Simulation summary

With MACE-MPA-0+D3(BJ) (machine-learned potential), we obtain for BaBi<sub>2</sub>ZrO<sub>6</sub> (space group R3) a unit cell volume (hexagonal axes, 30 atoms) of 501.1 Å³.

Calculations on NiIBr (space group Pnma) with r²SCAN+rVV10 yield a unit cell volume (Z = 4) of 304.8 Å³.

Calculations on antifluorite lithium telluride with PET-MAD (a learned potential that was trained on r²SCAN), at its own relaxed structure and not DFT's yield a unit cell volume (Z = 4) of 274.1 Å³.

With vdW-DF2, we obtain for ScCuSe<sub>2</sub> (space group P3m1) a conventional cell volume of 93.35 Å³ and a number of formula units Z of 1.

With r²SCAN, we obtain for Rb<sub>4</sub>KH<sub>5</sub> (space group R-3m) a unit cell volume (hexagonal axes, 30 atoms) of 784.2 Å³ and a volume per atom of 26.14 Å³.

With r²SCAN, we obtain for CsAlSe<sub>2</sub> (space group C2/c) a unit cell volume (Z = 4) of 557.0 Å³.

With OFR2, we obtain for Ti4N3 (space group R-3m) a volume of the unit cell (hexagonal axes) of 221.6 Å³ and a number of atoms in the cell of 21.

Calculations on La<sub>6</sub>As<sub>2</sub>SbBi<sub>3</sub> (space group C2/m) with GGA-PBEsol yield a volume of the unit cell of 781.5 Å³ and a number of formula units Z of 2.

Calculations on FeCo4Ir7 (space group P2/m) with PET-OMat-S (machine-learned potential) yield a unit-cell volume of 157.2 Å³, a number of atoms in the cell of 12 and a volume per atom of 13.10 Å³.

Calculations on K<sub>2</sub>In<sub>2</sub>SiGe<sub>3</sub>O<sub>12</sub> (space group P1) with GGA-PBEsol yield a unit cell volume of 263.0 Å³ and a number of atoms in the cell of 20.

With LDA, we obtain for ordered Cd0.5Hg0.5S0.25Se0.25Te0.5 (space group Cmm2) a unit-cell volume (16 atoms) of 476.9 Å³.

With r²SCAN, we obtain for K3Y3TcO8 (space group R-3m) a cell volume (hexagonal axes, 45 atoms) of 730.4 Å³.